{"formula": "Cs4PbSnGe2", "sg": "I-4", "case": "temperature: 300", "xc": "Boltzmann equation in r2SCAN", "average relative linewidth ⟨Γ/ω⟩ at 300 K from the r2SCAN phonon Boltzmann equation [%]": 8.26}